Within r2SCAN+rVV10, P-3m1 SiTe<sub>2</sub>(10-10)/F-43m GaP(111)A, fit 3 (remark: this method failed a lab check: work of separation) is found to have a work of separation of 1.14 J/m².